MgGa2SiAs4 (I-4, No. 82) / r2SCAN+rVV10 / unit cell volume (16 atoms): 366.2 Å³
Be4Se3O (P-43m, No. 215) / LDA / unit cell volume: 108.7 Å³ / number of atoms in the cell: 8 / volume per atom: 13.59 Å³
TaNbTe2 (P-62m, No. 189) / PBEsol / unit cell volume: 251.0 Å³ / number of formula units Z: 3
Zn2As3I (C2/c, No. 15) / PBE+D3 / unit cell volume: 569.5 Å³ / number of formula units Z: 4
EuVO3 (Pm-3m, No. 221) / PBE / unit cell volume: 57.15 Å³ / number of atoms in the cell: 5
In4AsPN2 (P-42m) / PBEsol / unit cell volume (Z = 1): 164.6 Å³
CoPtSn4 (P4/mmm, No. 123) / MACE-MPA-0 (machine-learned potential) / unit cell volume: 129.6 Å³ / number of formula units Z: 1 / volume per atom: 21.60 Å³
MgLaNO (Pmc21, No. 26) / BEEF-vdW / unit cell volume: 135.0 Å³ / number of formula units Z: 2
W2RuPt9 (P4/mmm, No. 123) / PBEsol / unit cell volume (Z = 1): 179.3 Å³ / volume per atom: 14.94 Å³
C20H12N4NiS8 (P-1, No. 2) / r2SCAN+rVV10 / unit cell volume (45 atoms): 554.9 Å³
CaCu (P63/mmc, No. 194) / HSEsol / unit cell volume (8 atoms): 212.4 Å³ / volume per atom: 26.55 Å³
Cd4TlBiAs4 (P2/m, No. 10) / r2SCAN+rVV10 / unit cell volume (10 atoms): 251.4 Å³
Hf2N2Se (P-3m1, No. 164) / LDA / unit cell volume (5 atoms): 71.70 Å³
RhPtAl2 (Fm-3m, No. 225) / mBEEF / unit cell volume (16 atoms): 216.0 Å³
Fe2Co5Pd5 (C2/m, No. 12) / EAM (force field) / unit cell volume (24 atoms): 310.2 Å³
TiVGe2Si2 (C2, No. 5) / PBEsol / unit cell volume (Z = 2): 168.3 Å³ / volume per atom: 14.03 Å³